With SG4, we obtain for MgScRhPt (No. 111) a D(E) averaged from about 0.4 eV below to about 0.4 eV above E$_{F}$ of 0.358 states/eV per atom.
With r²SCAN+rVV10, we obtain for W$_{2}$Sn$_{2}$S$_{5}$Se$_{3}$ (No. 156) a D(E) averaged from about 0.4 eV below to about 0.4 eV above E$_{F}$ of 0.268 states/eV per atom.
Calculations on neutral interstitial lanthanum (La$_{\mathrm{i}}$) in SrLa$_{3}$Al$_{8}$ (No. 8) (supercell size: 36 atoms) with hybrid DFT (HSE06) yield a D(E) averaged from about 0.4 eV below to about 0.4 eV above E$_{F}$ of 0.414 states/eV per atom.
With DFT (LDA), we obtain for intermetallic Ca2LaYZn2 (No. 6) a D(E) averaged from about 0.4 eV below to about 0.4 eV above E$_{F}$ of 1.034 states/eV per atom.
Calculations on a substitutional carbon impurity at the nitrogen site (C$_{\mathrm{N}}$) in Hf$_{2}$InN (No. 166) (1 out of 7) with WC yield a D(E) averaged from about 0.4 eV below to about 0.4 eV above E$_{F}$ of 0.362 states/eV per atom.
Calculations on a substitutional nitrogen impurity at the carbon site (N$_{\mathrm{C}}$) in Sn$_{2}$Si$_{7}$C (No. 160) (1 out of 4) with DFT-PBEsol yield a D(E) averaged from about 0.4 eV below to about 0.4 eV above E$_{F}$ of 0.165 states/eV per atom.
Calculations on Nb$_{3}$VO$_{8}$ (No. 47) (-2.4% uniaxial deformation along [100], cell otherwise fixed) with DFT (r2SCAN) yield a D(E) averaged from about 0.4 eV below to about 0.4 eV above E$_{F}$ of 0.382 states/eV per atom, a near-E$_{F}$ spin polarization of 43.46 %, a largest local magnetic moment (spin contribution) of 1.923 μ_B, an E$_{strain}$ of 7.697 meV/atom and a stress along the uniaxial loading direction (positive for tension) of -8.424 GPa.
Calculations on LaCo$_{2}$Ge$_{2}$ (No. 139) with HSEsol yield a D(E) averaged from about 0.4 eV below to about 0.4 eV above E$_{F}$ of 0.293 states/eV per atom.